r²SCAN run on TiPdSi (P2_1/m) finished: reflectance (450 nm) = 51 %, reflectance (550 nm) = 56 %, reflectance (633 nm) = 58 %, reflectance (650 nm) = 58 %
r²SCAN run on BaRhPdSi2 (I-4m2) finished: reflectance (450 nm) = 40 %, reflectance (550 nm) = 42 %, reflectance (633 nm) = 57 %, reflectance (650 nm) = 59 %
r²SCAN run on Pd5InBi2 (I4/mmm) finished: reflectance (450 nm) = 59 %, reflectance (550 nm) = 59 %, reflectance (633 nm) = 62 %, reflectance (650 nm) = 62 %
r²SCAN run on Zn6Ga12Al (R-3) finished: reflectance (450 nm) = 80 %, reflectance (550 nm) = 84 %, reflectance (633 nm) = 84 %, reflectance (650 nm) = 84 %
r²SCAN run on Sr7Sn3O2 (Cmmm) finished: reflectance (450 nm) = 33 %, reflectance (550 nm) = 39 %, reflectance (633 nm) = 36 %, reflectance (650 nm) = 36 %
r²SCAN run on HfTiIr (Imma) finished: reflectance (450 nm) = 50 %, reflectance (550 nm) = 52 %, reflectance (633 nm) = 57 %, reflectance (650 nm) = 58 %
r²SCAN run on Sr2Au4InGe3 (P-4m2) finished: reflectance (450 nm) = 46 %, reflectance (550 nm) = 50 %, reflectance (633 nm) = 53 %, reflectance (650 nm) = 55 %
r²SCAN run on Mg2Pt5ZnSi2 (P4/mbm) finished: reflectance (450 nm) = 52 %, reflectance (550 nm) = 57 %, reflectance (633 nm) = 55 %, reflectance (650 nm) = 55 %